Computed values

## Hg2Co3O8 in P-1
r²SCAN+U results
Weiss temperature θ_W: -5.0 K